r2SCAN gives ScHf2Ni4Si4 (Immm) an interband ε2 (3 eV) of 14 and an interband ε2 (5 eV) of 10.